## BaMgAgN in F-43m, cubic
DFT (PBE) results
cell volume V: 351.5 Å³
number of atoms in the cell: 16

## Hf2ZrSe6 in C2/m, monoclinic
PBE+D3(BJ) results
volume of the unit cell (18 atoms): 437.7 Å³

## ordered Cd0.25Zn0.75S0.5Se0.5 in Amm2, orthorhombic
vdW-DF3-opt1 results
unit cell volume: 356.0 Å³
number of atoms in the cell: 16

## NaCd(SCN)3 in P63/m
DFT (r2SCAN) results
unit cell volume: 589.6 Å³
number of atoms in the cell: 22

## HfPtCd in P2_1/m, monoclinic
DFT (r2SCAN) results
unit cell volume: 111.1 Å³
number of atoms in the cell: 6

## CaC2-type lanthanum carbide
optB88-vdW results
conventional cell volume: 102.1 Å³
number of atoms in the cell: 6

## Sr3RuMnO7 in I4mm
PBE+U results
unit cell volume (Z = 2): 316.6 Å³

## NaPdZr2F11 in C2/m, monoclinic
DFT (r2SCAN) results
unit-cell volume (Z = 2): 449.7 Å³